Computed values

[r²SCAN] CaAuSb [P63mc], (10-10) surface, ending in half a plane of Ca over AuSb: E_surf = 0.8 J m-2
[r²SCAN+rVV10] SrSbO2Cl [Cmcm], (130) surface: E_surf = 0.6 J m-2